We ran the RPA on two polymorphs (on r²SCAN's orbitals) on theta-NTa in #187 and found that its energy above the other structure by the RPA is -7 meV per atom.